DFT results

SrAg$_5$ in F$\bar{4}$3m (under 1.5 GPa) was studied in DFT (PBEsol), where its lowest optical phonon at the zone centre (negative if imaginary) equals 56.15 cm⁻¹.

Within r²SCAN+rVV10, P6422 TaSi2(10-10) on Pm-3m CsPbF3(110) is found to have a shortest distance across of 1.99 Å and an interface dipole of 0.92 eV.

Within r2SCAN meta-GGA, Na$_5$CuO$_2$Se in P4/mmm is found to have an electron mass (in the ab plane) of 0.70 m_e and an electron mass (along c) of 0.48 m_e.

Within r2SCAN meta-GGA, Re$_2$GeSi in P$\bar{6}$m2 is found to have an energy of formation of 0.02 eV per atom.

Within HSE06 hybrid DFT, P substituting for Se (site 2 of 2) in La$_8$GeSe$_7$ in I4/mmm (1 in every 14 substituted) is found to have a substitution energy of 0.46 eV.

Pt$_4$ZnAl$_3$ in I4/mmm was studied in r2SCAN meta-GGA, where its interband ε2 (0.5 eV) equals 31, its interband ε2 (0.75 eV) equals 17, its interband ε2 (1 eV) equals 11, its interband ε2 (1.25 eV) equals 9.0, its interband ε2 (1.5 eV) equals 7.4 and its interband ε2 (2 eV) equals 8.3.

Co2Ga5 in P63/mmc was studied in r2SCAN meta-GGA, where its absorption of a small sphere in water (400 to 700 nm) equals 9.5 μm²/μm³ and its absorption of a small sphere in water (700 to 1350 nm) equals 4.3 μm²/μm³.

Within r²SCAN+U, Pu2HCl8 in P-1 is found to have a volume of 27.4 Å³ per atom.

BaAu$_7$Ge$_2$ in Cmmm was studied in r2SCAN meta-GGA, where its mean interband ε2 from 800 to 2500 nm equals 31.

LaIr$_2$Zn$_2$B in P4/mmm was studied in r2SCAN meta-GGA, where its volume equals 16.4 Å³ per atom.

NaGaI$_4$ in I$\bar{4}$ was studied in MACE-MPA-0 (machine-learned potential), where its lowest optical phonon at the zone centre (negative if imaginary) equals 22.64 cm⁻¹.

Within r2SCAN meta-GGA, NaSr$_2$ReO$_6$ in P2$_1$/c is found to have a nearest neighbours (Re–O) of 1.87 Å, a nearest neighbours (Na–O) of 2.28 Å and a nearest neighbours (Sr–O) of 2.49 Å.

YMg$_{11}$Au in C2/m was studied in r2SCAN meta-GGA, where its mean Bader basin volume (Y) equals 22.5 Å³, its mean Bader basin volume (Mg) equals 14.2 Å³ and its mean Bader basin volume (Au) equals 70.2 Å³.

CsAg$_5$F$_8$ in C2/m was studied in r2SCAN meta-GGA, where its field gradient Vzz (Cs) equals -7.89 ×10²¹ V/m², its field gradient's asymmetry (Cs) equals 0.28, its quadrupole coupling size (Cs) equals 0.654 MHz and its highest NQR line (Cs) equals 0.139 MHz.

A neutral Sn monovacancy in Heusler Co$_2$ZrSn in Fm$\bar{3}$m (tin chemical potential at its upper limit) was studied in r2SCAN meta-GGA (remark: ends as Co on Sn's site beside a vacancy of Co), where its defect formation energy equals 2.18 eV.

Within r²SCAN+rVV10, amorphous B55Ca45 oxide (remark: a learned potential made the glass; this method failed its lab check; its conductivities tend to be low) is found to have a Allen-Feldman thermal conductivity (100 K) of 0.450 W/(m K), a Allen-Feldman thermal conductivity (150 K) of 0.585 W/(m K), a Allen-Feldman thermal conductivity (200 K) of 0.659 W/(m K), a Allen-Feldman thermal conductivity (250 K) of 0.704 W/(m K), a Allen-Feldman thermal conductivity (400 K) of 0.775 W/(m K) and a Allen-Feldman thermal conductivity (500 K) of 0.801 W/(m K).

Within r2SCAN meta-GGA, HgCd$_4$S$_5$ in R3m is found to have an electronic permittivity by r2SCAN of 6.19.

CsUOBr4 in C2/m was studied in r²SCAN+rVV10, where its quadrupole coupling size (O) equals 1.53 MHz and its highest NQR line (O) equals 0.457 MHz.

Within HSE06+SOC, holes in Cu(NH3)2Br in C2/c is found to have a Seebeck coefficient at 300 K (doping 1e+18 per cm³) of 605 μV/K, a Seebeck coefficient at 300 K (doping 1e+19 per cm³) of 406 μV/K, a Seebeck coefficient at 300 K (doping 1e+20 per cm³) of 210 μV/K and a Seebeck coefficient at 300 K (doping 1e+21 per cm³) of 53 μV/K.

Within r2SCAN meta-GGA, NbSn5 in Pmma is found to have a permittivity at 633 nm (ε1) of -2.3 and a permittivity at 633 nm (ε2) of 42.

Within r2SCAN meta-GGA, the (01-12) surface of Sr3As2 in R-3c is found to have a surface ionization energy of 3.61 eV.

Within HSE06+SOC, free holes in Cu$_2$InBSe$_4$ in I$\bar{4}$ is found to have a highest power factor over relaxation time (300 K) of 14 ×10¹⁰ W/(m K² s), a highest power factor over relaxation time (600 K) of 44 ×10¹⁰ W/(m K² s) and a highest power factor over relaxation time (900 K) of 69 ×10¹⁰ W/(m K² s).

LaGaTe$_2$ in P2$_1$/m was studied in AMSET without the carriers' screening of phonons (r²SCAN's bands fitted to HSE06's, with spin-orbit coupling), where its mobility of holes at 600 K by AMSET equals 27 cm²/(V s), its peak power factor with holes at 600 K by AMSET equals 10.1 μW/(cm K²), its Seebeck coefficient with 10¹⁹ holes per cm³ at 600 K by AMSET equals 344 μV/K, its peak figure of merit with holes at 600 K for an assumed lattice equals 0.43, its mobility of holes at 600 K by AMSET along the second-best axis equals 19 cm²/(V s) and its rate at which polar phonons scatter holes in the pure crystal at 600 K equals 145.5 per ps.

Within r2SCAN meta-GGA, CrMnP in Pnma is found to have a resistivity times mean free path along worst axis of 84.5 ×10⁻¹⁶ Ω m².

HgSnSe in Cmme was studied in HSE06+D3, where its theoretical band gap equals 0.00 eV.

AuGeTe in Pca2$_1$ was studied in r²SCAN+rVV10, where its bulk modulus equals 82 GPa.

MoNi$_3$P$_2$ in Pmc2$_1$ was studied in r2SCAN meta-GGA, where its mean Bader basin volume (Mo) equals 12.8 Å³, its mean Bader basin volume (Ni) equals 10.1 Å³ and its mean Bader basin volume (P) equals 13.2 Å³.

Within r²SCAN+U, zircon-type BiVO$_4$ is found to have a shear modulus of 38 GPa and a Young's modulus of 103 GPa.

Within r2SCAN meta-GGA, La$_{10}$Au$_3$As$_8$O$_{10}$ in I4/m is found to have a states at Fermi level with spin-orbit coupling of 0.06 per eV per atom.

Within r²SCAN+rVV10 shifted to the HSE06 gap, Cs2PtP2 in Cmcm is found to have a theoretical onset above band gap of 0.48 eV, an onset of direct absorption at 10 per μm of 2.22 eV, a direct absorption at 589 nm of 1.7 per μm and an efficiency of an ideal solar cell 0.5 μm thick by direct absorption of 19.6 %.

Within r²SCAN+rVV10, SrInAs in Pnma is found to have a mean phonon frequency (Sr) of 99 cm-1, a mean phonon frequency (In) of 113 cm-1 and a mean phonon frequency (As) of 130 cm-1.

the a-SiO$_2$–CuRe interface was studied in r²SCAN with HSE06 band edges (remark: a learned potential made the glass; doubtful), where its hole barrier equals 5.293 eV.